Within r2SCAN+rVV10, hexagonal SnBaAsO (space group P63mc) is found to have an interband ε2 (0.5 eV) of 0.07, an interband ε2 (0.75 eV) of 0.00, an interband ε2 (1 eV) of 0.00, an interband ε2 (1.25 eV) of 0.00, an interband ε2 (1.5 eV) of 0.00 and an interband ε2 (2 eV) of 6.1.

tetragonal Cu6SrP2 (space group P4/mmm) was studied in DFT-r2SCAN, where its interband ε2 (0.5 eV) equals 6.6, its interband ε2 (0.75 eV) equals 8.5, its interband ε2 (1 eV) equals 14, its interband ε2 (1.25 eV) equals 23, its interband ε2 (1.5 eV) equals 18 and its interband ε2 (2 eV) equals 12.

monoclinic TiCuKSeS2 (space group P21/m) was studied in DFT-r2SCAN, where its interband ε2 (0.5 eV) equals 0.81, its interband ε2 (0.75 eV) equals 1.1, its interband ε2 (1 eV) equals 2.6, its interband ε2 (1.25 eV) equals 4.4, its interband ε2 (1.5 eV) equals 6.1 and its interband ε2 (2 eV) equals 7.4.

tetragonal PtTa2Ti (space group P42/mmc) was studied in DFT-r2SCAN, where its interband ε2 (0.5 eV) equals 77, its interband ε2 (0.75 eV) equals 59, its interband ε2 (1 eV) equals 44, its interband ε2 (1.25 eV) equals 43, its interband ε2 (1.5 eV) equals 51 and its interband ε2 (2 eV) equals 36.

Within DFT-r2SCAN, cubic AlPdV6 (space group Pm-3) is found to have an interband ε2 (3 eV) of 18 and an interband ε2 (5 eV) of 9.3.

Within DFT-r2SCAN, tetragonal Al4RuLaGe2 (space group P4/mmm) is found to have an interband ε2 (3 eV) of 16 and an interband ε2 (5 eV) of 9.0.

LaAg8Al4 (space group I4/mmm) was studied in DFT-r2SCAN, where its interband ε2 (0.5 eV) equals 70, its interband ε2 (0.75 eV) equals 46, its interband ε2 (1 eV) equals 35, its interband ε2 (1.25 eV) equals 37, its interband ε2 (1.5 eV) equals 28 and its interband ε2 (2 eV) equals 16.

Within DFT-r2SCAN, LaIrGe (space group Pnma) is found to have an interband ε2 (3 eV) of 11 and an interband ε2 (5 eV) of 12.

orthorhombic SnMgSr (space group Pnma) was studied in DFT-r2SCAN, where its interband ε2 (0.5 eV) equals 1.7, its interband ε2 (0.75 eV) equals 1.2, its interband ε2 (1 eV) equals 1.3, its interband ε2 (1.25 eV) equals 4.1, its interband ε2 (1.5 eV) equals 15 and its interband ε2 (2 eV) equals 26.

Within DFT-r2SCAN, cubic CrWTa2 (space group Fm-3m) is found to have an interband ε2 (0.5 eV) of 37, an interband ε2 (0.75 eV) of 42, an interband ε2 (1 eV) of 41, an interband ε2 (1.25 eV) of 27, an interband ε2 (1.5 eV) of 22 and an interband ε2 (2 eV) of 21.

Within DFT-r2SCAN, L21 TiMn2Si is found to have an interband ε2 (3 eV) of 24 and an interband ε2 (5 eV) of 11.

orthorhombic W2Nb3B6 (space group Cmmm) was studied in DFT-r2SCAN, where its interband ε2 (0.5 eV) equals 97, its interband ε2 (0.75 eV) equals 72, its interband ε2 (1 eV) equals 50, its interband ε2 (1.25 eV) equals 34, its interband ε2 (1.5 eV) equals 24 and its interband ε2 (2 eV) equals 16.